Calculations on PbGeCO (P3m1) with MACE-MPA-0+D3(BJ) (machine-learned potential) yield a unit cell volume of 62.97 Å³, a number of atoms in the cell of 4 and a volume per atom of 15.74 Å³.